Calculated properties

Formula & Symmetry & Theory & Fermi velocity [10⁵ m/s] \\
\hline
Y5Ge3 & P63/mcm & r²SCAN & 2.24 \\
MgZn2-type ThTc$_{2}$ & - & r²SCAN & 3.82 \\
Ca$_{3}$Pd$_{2}$ & #148 & r²SCAN & 4.26 \\
Sc$_{2}$Ir & #62 & r²SCAN & 1.80 \\